DFT results

At the HSE06 level, BaSr₃S₄(110) in No. 123 (BaSr₃S₄ termination above BaSr₃S₄, from the bulk band edges) shows an E_vac − E_CBM of 1.79 eV.

At the HSE06 level, CdSb₂O₆ in No. 162 shows a magnetic moment per atom of 0.00 μB per atom.

According to r2SCAN with HSE06 band edges, substitutional lanthanum on the barium site (La(Ba)) in Ba₂GaNbO₆ in No. 225 (remark: further charges may be stable) has a ZPL energy for hole capture by the 0 charge state of 4.09 eV, a Franck–Condon relaxation energy on hole trapping by the 0 charge state of 0.85 eV, an average phonon energy for hole capture in charge state 0 of 77 meV, a lower bound on the electron–phonon coupling strength (Huang–Rhys S) for hole capture at defect charge 0 of 11.0, a classical activation barrier to radiationless hole capture at a centre of charge 0 of 3.10 eV and a PL band maximum ħω_max for radiative capture of a VBM hole in charge state 0 of 3.24 eV.

According to HSE06, Cd₂SnSiP₄(110) in No. 82 (CdSiP₂ termination above P, from the bulk band edges) has an E_vac − E_CBM of 3.91 eV.